## RbFeIO6 in P312
r2SCAN results
unit cell volume: 141.4 Å³
number of formula units Z: 1

## Mg3NiO4 (magnesium nickel oxide) in Cmmm
r²SCAN+U results
unit-cell volume (16 atoms): 147.8 Å³
volume per atom: 9.240 Å³

## alpha-NaOH in Cmcm
PBE results
unit cell volume: 136.5 Å³
number of atoms in the cell: 12

## BaSrPb2O6 (barium strontium lead oxide) in P4/mmm
SevenNet-l3i5 (machine-learned potential) results
unit cell volume: 161.7 Å³
number of formula units Z: 1

## Tl3InAt4 in I4/mmm
r²SCAN+rVV10 results
cell volume: 697.1 Å³
number of formula units Z: 2
volume per atom: 43.57 Å³

## Ba3GeSe5 in I4/mcm
r2SCAN results
cell volume V: 1119 Å³
number of atoms in the cell: 36
volume per atom: 31.08 Å³

## Y-Cu-Zn compound Y3CuZn2 in P4/mmm
r²SCAN+D3(BJ)-ATM results
cell volume: 130.2 Å³
number of atoms in the cell: 6

## ScAlIn2O6 (scandium aluminum indium oxide) in R3
PBEsol results
volume of the unit cell (hexagonal axes, 30 atoms): 337.0 Å³
volume per atom: 11.23 Å³